Simulation summary

| Compound | Space group | Case | Method | Remark | Result | lab value |
|---|---|---|---|---|---|---|
| Fe2TiO4 | Imma | - | BLYP | - | spin moment of Fe 3.23 μB | Fe2TiO4 (phase not stated): ordered moment 4.2 μB (for Fe, 4.2 K) |
| KTb(C2O4)(SO4)·H2O | P21/c | - | r²SCAN+rVV10 | - | mean Bader basin volume (K) 19.6 Å³; mean Bader basin volume (Tb) 13.2 Å³; mean Bader basin volume (H) 1.6 Å³; mean Bader basin volume (C) 4.2 Å³; mean Bader basin volume (S) 3.5 Å³; mean Bader basin volume (O) 15.1 Å³ | - |
| CuAu8Al2 | P-1 | - | r²SCAN | - | electrons per atom (filled shells, Cu 3d) 9.8; band centre from the Fermi level (filled shells, Cu 3d) -2.16 eV; electrons per atom (filled shells, Au 5d) 9.7; band centre from the Fermi level (filled shells, Au 5d) -4.81 eV; electrons per atom (filled shells, Al 3p) 2.5; band centre from the Fermi level (filled shells, Al 3p) -4.42 eV | - |
| CaLa2Cu3 | P4/mmm | - | r²SCAN | - | interband ε2 (0.5 eV) 57; interband ε2 (0.75 eV) 41; interband ε2 (1 eV) 33; interband ε2 (1.25 eV) 18; interband ε2 (1.5 eV) 13; interband ε2 (2 eV) 11 | - |
| U3Si | Pm-3m | - | r²SCAN | - | sizes of spin moments (with spin-orbit coupling, U) 0.35 μB; net spin moment (with spin-orbit coupling) 1.19 μB per formula unit | - |
| Ba8RhP3Cl4 | R-3m | - | HSE | - | calculated band gap 1.86 eV | - |
| 2H delafossite CuInO2 | - | - | r²SCAN + spin-orbit coupling | The undoped crystal's own electrons and holes change the coefficient by 10 μV/K or more up to 10¹⁹ per cm³ at 600 K and up to 10²⁰ at 900 K, and the second set's often at heavier doping and lower temperature too. Those values, of which some even have their sign reversed, hang on the gap, and on giving electrons and holes the same relaxation time. r2SCAN usually makes a gap too narrow. HSE06 gives these bands a gap of 1.68 eV | undoped conductivity over relaxation time (600 K) 0.025 ×10¹⁸ per Ω m s; undoped conductivity over relaxation time (900 K) 0.36 ×10¹⁸ per Ω m s | - |
| ZrVSi2O7 | C2 | spins alternating (110) planes | GGA-PBEsol | - | largest spin moment on one atom 2.488 μB; energy relative to the ferromagnetic start -4.38 meV per V atom | - |
| Rb2H2Se | C2/c | - | SevenNet-l3i5+D3(BJ) (machine-learned potential) | without LO-TO splitting | highest zone-center phonon 4314 cm⁻¹ | - |
| ZnSiP | C2/m | - | r²SCAN + spin-orbit coupling | The undoped crystal's own electrons and holes change the coefficient by 10 μV/K or more up to 10¹⁹ per cm³ at 300 K, up to 10²⁰ at 600 K and up to 10²⁰ at 900 K, and the second set's often at heavier doping and lower temperature too. Those values, of which some even have their sign reversed, hang on the overlap, and on giving electrons and holes the same relaxation time. r2SCAN can close a real gap. HSE06 gives these bands a gap of 0.37 eV | undoped conductivity over relaxation time (300 K) 1.6 ×10¹⁸ per Ω m s; undoped conductivity over relaxation time (600 K) 3.7 ×10¹⁸ per Ω m s; undoped conductivity over relaxation time (900 K) 6.7 ×10¹⁸ per Ω m s | - |
| Y2O2Te | P-3m1 | - | r²SCAN, of the electrons alone, at long wavelengths | - | birefringence 0.026; refractive index 2.439 | - |
| Ca4NpN5 | I4/m | - | r²SCAN shifted to the HSE06 gap | - | refractive index at 589 nm (across c) 2.68; refractive index at 589 nm (along c) 2.65 | - |
| BaMn(PO4)2 | C2/m | - | r²SCAN+U shifted to the HSE06 gap | - | refractive index at 589 nm (at 36° from a) 1.91; refractive index at 589 nm (at 10° from b) 1.97; refractive index at 589 nm (at 32° from c) 1.97 | - |
| film of kesterite Cu2ZnSnS4(001) on rock-salt CdO(100) | - | - | r²SCAN+rVV10 | - | work of separation 0.99 J/m²; shortest distance across 1.93 Å; interface dipole 0.56 eV | - |
| Mg3Pd4As | R-3m | - | r²SCAN | - | formation energy -0.62 eV per atom | - |
| Pd5InS | P4/mmm | - | r²SCAN | - | plasma energy (a) 3.1 eV; plasma energy (c) 3.4 eV | - |
| SrSeO3 | P21/m | - | r²SCAN | - | electron density of states mass 2.8 m_e; effective density of conduction states at 300 K 1.1e+20 per cm³; distance to the next conduction band 0.51 eV; hole mass 2.3 m_e; hole density of states mass 4.3 m_e; effective density of valence states at 300 K 2.3e+20 per cm³ | - |
| Rb2InCrBr6 | Fm-3m | - | r²SCAN+U+rVV10 | - | electron density of states mass 9.2 m_e; effective density of conduction states at 300 K 7e+20 per cm³; distance to the next conduction band of its spin 0.00 eV; hole mass 0.17 m_e; hole density of states mass 0.31 m_e; effective density of valence states at 300 K 4.2e+18 per cm³ | - |
| Ti2PdCuGa2 | P-6m2 | - | r²SCAN | - | quadrupole coupling size (Pd) 121 MHz; highest NQR line (Pd) 36.3 MHz; field gradient Vzz (Cu) 2.36 ×10²¹ V/m²; field gradient's asymmetry (Cu) 0.00; quadrupole coupling size (Cu) 12.5 MHz; highest NQR line (Cu) 6.27 MHz | - |
| HfTiNbGa | P4mm | - | HSE | - | formation energy -0.26 eV per atom | - |
| Ba3Pd2Zn2 | Immm | - | r²SCAN | - | superconducting gap 0.077 meV; London penetration depth 78 nm; coherence length 700 nm; Sommerfeld coefficient with phonon enhancement 18 mJ/(K² mol of formula units); states of both spins at Fermi level 0.73 per eV per atom; plasma energy 3.1 eV | - |
| Cs2CdF4 | I4/mmm | - | GGA-PBEsol | - | formation energy -2.53 eV per atom | - |
| TiNbVW | F-43m | - | AM05 | - | density of states within about 0.2 eV of the Fermi level 1.632 states/eV per atom; mean Fermi velocity 3.912 10⁵ m/s | - |
| YB | Pnma | - | r²SCAN | - | electrons per atom (filled shells, Y 4d) 1.9; band centre from the Fermi level (filled shells, Y 4d) -1.88 eV; electrons per atom (filled shells, B 2p) 2.6; band centre from the Fermi level (filled shells, B 2p) -3.26 eV | - |